Simulation summary

According to rev-vdW-DF2, Mg2Pb3S5 (space group R-3m) (remark: doubtful: it includes the strain energy of another functional's geometry) has an E_f of -1.0 eV/atom.
According to revPBE+D3, TbB4 (terbium boride) (space group P4/mbm) has an E_f of -0.7 eV/atom.
At the r2SCAN meta-GGA level, Bi2Cd2GeP2Sn (space group C2) shows an E_f of 0.0 eV/atom.
At the PET-OMat-S (machine-learned potential) level, Ga3In2N4Sb (space group R3m) shows an E_f of 0.0 eV/atom.
At the DFT (PBEsol) level, FeNiPd3Au (space group Pmmm) (1 + 1 superlattice) shows an E_f of 0.0 eV/atom.
At the r2SCAN meta-GGA level, LaMg5Ru2 intermetallic (space group P42/ncm) shows an E_f of -0.1 eV/atom.
According to r2SCAN meta-GGA, AlCaNbO6Pb (space group R3) has an E_f of -2.8 eV/atom.
At the DFT (PBEsol) level, Cu6BeSe2 (space group P-4m2) shows an E_f of -0.1 eV/atom.
At the r2SCAN meta-GGA level, TbCmV2O8 (space group I-4m2) shows an E_f of -3.2 eV/atom.
According to B3LYP, Li3Al2 intermetallic (space group R-3m) has an E_f of -0.3 eV/atom.
According to r²SCAN+rVV10, Ba2Se3 (barium selenide) (space group Cmc21) has an E_f of -1.9 eV/atom.
At the r2SCAN meta-GGA level, La2Cu3Au intermetallic (space group Fmmm) shows an E_f of -0.4 eV/atom.
According to r2SCAN meta-GGA, Sr3HoRhO6 (strontium holmium rhodium oxide) (space group R-3c) has an E_f of -2.8 eV/atom.
As measured, SrHfO3 (Pnma) has a formation enthalpy of -426.26 kcal/mol, or -3.6969 eV/atom (298 K). According to HSE06 hybrid DFT, SrHfO3 (strontium hafnium oxide) (space group Pnma) has an E_f of -3.5 eV/atom.
According to MS1, Ba2HfOS3 (space group Immm) has an E_f of -2.4 eV/atom.
According to r²SCAN+U, MnTaO4 (manganese tantalum oxide) (space group P-1) has an E_f of -2.7 eV/atom.